ZnAu2O4 [I41/amd]; r²SCAN; mean phonon frequency (Zn) 183 cm-1; mean phonon frequency (Au) 155 cm-1; mean phonon frequency (O) 463 cm-1
RbCuO [I4/mmm]; r²SCAN; mean phonon frequency (Rb) 83 cm-1; mean phonon frequency (Cu) 174 cm-1; mean phonon frequency (O) 402 cm-1